Computed values

* CaMg<sub>2</sub>P<sub>2</sub> (P-3m1, No. 164), -1.2% uniaxial strain along [0001]: PET-OMat-S (machine-learned potential) (remark: without LO-TO splitting) top zone-centre optical mode 316 cm⁻¹
* Si2N2O, Mg migration by the interstitial mechanism, orthorhombic, charge +2: HSE06 (remark: this method missed its lab check) barrier height for migration in the [0 0 1] direction 0.58 eV
* Dy<sub>3</sub>GaS<sub>6</sub> (Cmc2<sub>1</sub>, No. 36), at 600 K: r2SCAN frequency at which the normalised accumulated lattice thermal conductivity for 100 nm crystallites reaches 50% 43 cm⁻¹, frequency at which the normalised accumulated lattice thermal conductivity for 100 nm crystallites reaches 90% 109 cm⁻¹
* Sc4NiPd (F-43m): r2SCAN DOS(E<sub>F</sub>) 1.26 per eV per atom
* WAsO<sub>4</sub> (P-1, No. 2): r2SCAN+rVV10 mean atomic volume 15 Å³/atom
* SrZrO3 (Imma): r2SCAN E_above_hull 0.0 meV/atom, E<sub>coh</sub> per atom 6.79 eV per atom, ρ 5.41 g cm⁻³ [observed: SrZrO3 (Pnma): density = 5.48 g/cm³]
* CaInGa (P6<sub>3</sub>mc, No. 186): r2SCAN ΔE<sub>f</sub> -0.6 eV per atom
* tetragonal Cl$_4$I$_2$Rb$_2$Ti (No. 139): r2SCAN+rVV10 electron effective mass 2.90 m_e
* RbSr(BH<sub>4</sub>)<sub>3</sub> (Pna2<sub>1</sub>, No. 33): r2SCAN E_above_hull 0.0 meV/atom, E<sub>coh</sub> per atom 3.33 eV per atom, ρ 1.89 g cm⁻³
* monoclinic HfO2 (P21/c), Mg on Hf's site next to Zr on Hf's site: HSE06 total spin moment for q = 0 0 Bohr magnetons, total spin moment for q = -2 0 Bohr magnetons
* Ba<sub>4</sub>SrHf<sub>5</sub>O<sub>15</sub> (R-3m, No. 166): r2SCAN bulk modulus B<sub>0</sub> 172 GPa
* Cd(H<sub>2</sub>PO<sub>4</sub>)<sub>2</sub>·2H<sub>2</sub>O (P2<sub>1</sub>/c, No. 14): r2SCAN+rVV10 hole eff. mass (b direction) 4.2 m_e, m* of holes at 9° from the c-axis 6.6 m_e
* WRuCu (I4mm, No. 107), -1% biaxial strain in the (110) plane: r2SCAN+rVV10 electronic DOS in a window of about ±0.2 eV centered on the Fermi energy 0.907 states/eV per atom, avg. Fermi velocity v<sub>F</sub> 2.258 10⁵ m/s
* NbVB<sub>4</sub> (P6/mmm, No. 191): r2SCAN CIE L* 81, CIE a* 3, CIELAB b* 10, C* 10
* Ti<sub>6</sub>RuAs<sub>2</sub> (P-62m, No. 189): r2SCAN unscreened Drude plasma frequency ħω_p 2.71 eV, lowest unscreened intraband plasma energy over electric-field directions 1.95 eV, lowest plasmon frequency 9.59 eV, plasmonic quality factor −ε<sub>1</sub>/ε<sub>2</sub> at 633 nm 0.15, solar absorptivity of the opaque material 41 %, visible light transmittance of a 10 nm film 24 %
* LaZn<sub>3</sub>Ga (I4mm, No. 107): r2SCAN mean atomic volume 19 Å³/atom